First-principles data

At the DFT-r2SCAN level, CsZnI3 (Cmc2_1) (at 1.5 GPa) shows a longest distance from Zn to its first shell of neighbours of 2.648 Å and a change in volume of -12.10 %.